Simulation summary

r²SCAN run on La₂PtAu (space group Amm2, #38) finished: interband imaginary permittivity ε″ at 0.5 eV = 56, interband imaginary permittivity ε″ at 0.75 eV = 29, interband imaginary permittivity ε″ at 1 eV = 21, interband imaginary permittivity ε″ at 1.25 eV = 17, interband imaginary permittivity ε″ at 1.5 eV = 16, interband imaginary permittivity ε″ at 2 eV = 10
r²SCAN run on Pd₃Pt₄Cu (space group C2/m, #12) finished: interband imaginary permittivity ε″ at 3 eV = 11, interband imaginary permittivity ε″ at 5 eV = 4.4
r²SCAN run on ZrNi₄Zn (space group F4̄3m, #216) finished: interband imaginary permittivity ε″ at 3 eV = 17, interband imaginary permittivity ε″ at 5 eV = 10
r²SCAN run on Mn₂CuAl₃ (space group P4/mmm, #123) finished: interband imaginary permittivity ε″ at 0.5 eV = 61, interband imaginary permittivity ε″ at 0.75 eV = 67, interband imaginary permittivity ε″ at 1 eV = 39, interband imaginary permittivity ε″ at 1.25 eV = 29, interband imaginary permittivity ε″ at 1.5 eV = 27, interband imaginary permittivity ε″ at 2 eV = 21
r²SCAN run on Sc₄RhInGa₂ (space group R3̄m, #166) finished: interband imaginary permittivity ε″ at 0.5 eV = 44, interband imaginary permittivity ε″ at 0.75 eV = 37, interband imaginary permittivity ε″ at 1 eV = 29, interband imaginary permittivity ε″ at 1.25 eV = 24, interband imaginary permittivity ε″ at 1.5 eV = 19, interband imaginary permittivity ε″ at 2 eV = 14
r2SCAN+rVV10 run on InSn2Te4 (space group I-42d) finished: interband imaginary permittivity ε″ at 0.5 eV = 3.5, interband imaginary permittivity ε″ at 0.75 eV = 2.3, interband imaginary permittivity ε″ at 1 eV = 4.1, interband imaginary permittivity ε″ at 1.25 eV = 11, interband imaginary permittivity ε″ at 1.5 eV = 16, interband imaginary permittivity ε″ at 2 eV = 14
r²SCAN run on Sc₂Rh₁₂P₇ (space group P6̄, #174) finished: interband imaginary permittivity ε″ at 0.5 eV = 41, interband imaginary permittivity ε″ at 0.75 eV = 29, interband imaginary permittivity ε″ at 1 eV = 23, interband imaginary permittivity ε″ at 1.25 eV = 21, interband imaginary permittivity ε″ at 1.5 eV = 20, interband imaginary permittivity ε″ at 2 eV = 20
r²SCAN run on Ba₂Pt₃AgGa₄ (space group P4̄m2, #115) finished: interband imaginary permittivity ε″ at 0.5 eV = 80, interband imaginary permittivity ε″ at 0.75 eV = 51, interband imaginary permittivity ε″ at 1 eV = 32, interband imaginary permittivity ε″ at 1.25 eV = 25, interband imaginary permittivity ε″ at 1.5 eV = 22, interband imaginary permittivity ε″ at 2 eV = 16
r²SCAN run on HfNiBC (space group P4/nmm, #129) finished: interband imaginary permittivity ε″ at 3 eV = 11, interband imaginary permittivity ε″ at 5 eV = 9.1
r²SCAN run on TmMg₂ (space group P6₃/mmc, #194) finished: interband imaginary permittivity ε″ at 0.5 eV = 126, interband imaginary permittivity ε″ at 0.75 eV = 61, interband imaginary permittivity ε″ at 1 eV = 33, interband imaginary permittivity ε″ at 1.25 eV = 16, interband imaginary permittivity ε″ at 1.5 eV = 9.2, interband imaginary permittivity ε″ at 2 eV = 8.7
r2SCAN+rVV10 run on NaTi3Bi5 (space group P6/mmm) finished: interband imaginary permittivity ε″ at 0.5 eV = 37, interband imaginary permittivity ε″ at 0.75 eV = 26, interband imaginary permittivity ε″ at 1 eV = 20, interband imaginary permittivity ε″ at 1.25 eV = 21, interband imaginary permittivity ε″ at 1.5 eV = 11, interband imaginary permittivity ε″ at 2 eV = 12
r²SCAN run on Ca2LaGa6 (space group P6/mmm) finished: interband imaginary permittivity ε″ at 3 eV = 14, interband imaginary permittivity ε″ at 5 eV = 8.9
r2SCAN+rVV10 run on La4ON2 (space group R-3m) finished: interband imaginary permittivity ε″ at 3 eV = 4.6, interband imaginary permittivity ε″ at 5 eV = 3.9
r²SCAN run on ScRh6As4 (space group P-6m2) finished: interband imaginary permittivity ε″ at 0.5 eV = 45, interband imaginary permittivity ε″ at 0.75 eV = 30, interband imaginary permittivity ε″ at 1 eV = 21, interband imaginary permittivity ε″ at 1.25 eV = 23, interband imaginary permittivity ε″ at 1.5 eV = 21, interband imaginary permittivity ε″ at 2 eV = 22
r²SCAN run on Sc₆Zn₅ (space group Immm, #71) finished: interband imaginary permittivity ε″ at 0.5 eV = 63, interband imaginary permittivity ε″ at 0.75 eV = 33, interband imaginary permittivity ε″ at 1 eV = 23, interband imaginary permittivity ε″ at 1.25 eV = 18, interband imaginary permittivity ε″ at 1.5 eV = 17, interband imaginary permittivity ε″ at 2 eV = 13
r²SCAN run on Sr₃Zn₇Ga₄ (space group C2/m, #12) finished: interband imaginary permittivity ε″ at 0.5 eV = 53, interband imaginary permittivity ε″ at 0.75 eV = 53, interband imaginary permittivity ε″ at 1 eV = 48, interband imaginary permittivity ε″ at 1.25 eV = 43, interband imaginary permittivity ε″ at 1.5 eV = 34, interband imaginary permittivity ε″ at 2 eV = 22